Simulation summary

formula; space group; method; remark; net moment [μB/formula unit]
Heusler Ni2ZrAl; -; r2SCAN meta-GGA; -; 0.00
Ti5Bi3; No. 193; DFT (PBEsol); the magnetic order is undecided; 1.15
GdSb2O4Cl; P4/mmm; r2SCAN+rVV10; -; 0.00
NaBa2TcH6; Fm-3m; r2SCAN meta-GGA; -; 0.00